First-principles data

r2SCAN+rVV10 with HSE06 band edges predicts that hafnium dihydride (101) [I4/mmm] on a tellurium dioxide (101) [P4₁2₁2] substrate (remark: this method failed a lab check: a barrier's change between two metals on one substrate) has an electron Schottky barrier of 1.06 eV and a hole Schottky barrier of 3.07 eV.
r2SCAN + spin-orbit coupling gives Cu2GaAlS4 (I-42m) an intrinsic S at 900 K of -479 μV K⁻¹.
r2SCAN with HSE06 band edges gives lanthanum substituting for mercury in tetragonal Cu₂HgSnS₄ (#121) (defect formation energy minimized over growth conditions) a defect formation energy of the +1 charge state for E_F at the valence band edge of 1.05 eV and a defect formation energy of the 0 charge state for E_F at the valence band edge of 1.74 eV.
r2SCAN+rVV10 gives germanium-phosphorus-tellurium-sulfur glass (13 at.% Ge, 10 at.% P, 37 at.% Te and 40 at.% S) (remark: a learned potential made the glass; the alloy has partly unmixed; this method failed its lab check; its conductivities tend to be low) an Allen–Feldman thermal conductivity κ_AF at T = 600 K of 0.144 W m⁻¹ K⁻¹.
r2SCAN+U predicts that trigonal CoGeRuO₆ (#163) has a N(E_F) of 0.35 per eV per atom.
DFT-HSE06 predicts that Heᵢ migration in monoclinic hafnium dioxide (net charge 0) has a migration barrier in the (1 0 0) plane of 1.71 eV.
DFT-r2SCAN gives tetragonal La₂PdPt₃Si₄ (#115) an ω_p of 4.36 eV, a Fermi-surface rms average of v_F of 5.17 ×10⁵ m/s, a product of electrical resistivity ρ and carrier mean free path λ of 14.2 ×10⁻¹⁶ Ω m², a lowest Drude plasma frequency of 2.36 eV, a ħω_p (max) of 5.08 eV and a ρ_0λ along the best axis of 10.7 ×10⁻¹⁶ Ω m².
DFT-r2SCAN predicts that tetragonal Fe₂Ni₉Pd (#123) has an ω_p of 5.82 eV, a Fermi-surface rms average of v_F of 4.61 ×10⁵ m/s, a product of electrical resistivity ρ and carrier mean free path λ of 9.42 ×10⁻¹⁶ Ω m², a lowest Drude plasma frequency of 5.69 eV, a ħω_p (max) of 5.88 eV and a ρ_0λ along the best axis of 8.68 ×10⁻¹⁶ Ω m².
DFT-PBEsol gives monoclinic Co₂SbAsO₂ (#4) a V/N of 12.3 Å3/atom.
DFT-r2SCAN predicts that Nb2Pd3Se8 (Pbam) (at 300 K) has a phonon thermal conductivity of 8.4 W m⁻¹ K⁻¹, a monoisotopic lattice thermal conductivity of 8.7 W m⁻¹ K⁻¹, a lattice thermal conductivity κ_L for 100 nm grains of 4.6 W m⁻¹ K⁻¹, a thermal diffusivity of the lattice of 5.1 mm²/s, a heat capacity at constant volume (C_v) of 1.66 MJ/(m³ K) and a heat-capacity-weighted anharmonic phonon linewidth as a percentage of frequency of 0.69.
DFT-r2SCAN predicts that BaSr (P63/mmc) has a resistivity × MFP, worst axis of 612 ×10⁻¹⁶ Ω m².
DFT-r2SCAN gives orthorhombic NaHg₂GaS₄ (#40) (remark: doubtful) a hole effective mass (harmonic mean over directions) of 0.620 m_0.